Calculated properties

Co4 Ta1 Ti5 (space group P4/mmm)
functional: MACE-MPA-0 (machine-learned potential)
unit cell volume: 140.7 Å³
number of atoms in the cell: 10

Au1 Sb1 (space group Cm)
functional: DFT-r2SCAN
unit cell volume: 281.9 Å³
number of formula units Z: 6